Calculated properties

We ran PBEsol on LuZn2Ga [Cmcm] and found that its cell volume V (16 atoms) is 272.9 Å³.

We ran PBEsol on AuGa3 [Amm2] and found that its volume of the unit cell (Z = 2) is 140.8 Å³ and its volume per atom is 17.60 Å³.

When Ba2ScLiO4 [P4/mmm] is calculated with SCAN+rVV10, the conventional cell volume is 135.0 Å³, the number of formula units Z is 1 and the volume per atom is 16.88 Å³.

When ThHgSn4 [P4/mmm] is calculated with r2SCAN+rVV10, the volume of the unit cell (12 atoms) is 317.3 Å³ and the volume per atom is 26.44 Å³.

We ran rVV10 on CdCl2 [R-3m] and found that its cell volume (hexagonal axes) is 453.3 Å³ and its number of atoms in the cell is 18.

When KAgCl3 [P21/c] is calculated with HSEsol, the unit cell volume is 510.6 Å³, the number of atoms in the cell is 20 and the volume per atom is 25.53 Å³.

When Y2H2SeS3 [Pm] is calculated with PET-OMat-S+D3(BJ) (machine-learned potential), the conventional cell volume (8 atoms) is 171.2 Å³.

We ran r2SCAN+U on CoIrO3 [P-1] and found that its cell volume V (Z = 8) is 462.4 Å³.

We ran PET-OMat-S (machine-learned potential) on CoAg [R-3m] and found that its unit cell volume (hexagonal axes, 6 atoms) is 87.01 Å³.

We ran PBEsol on Al2B3N5 [Cm] and found that its unit-cell volume is 175.3 Å³ and its number of formula units Z is 2.

We ran r²SCAN on pyrochlore Y2Ti2O7 [Fd-3m] and found that its conventional cell volume (88 atoms) is 1029 Å³.

We ran HSE06 on Sr4NiPtCu2P4 [Imm2] and found that its cell volume V (Z = 2) is 500.0 Å³.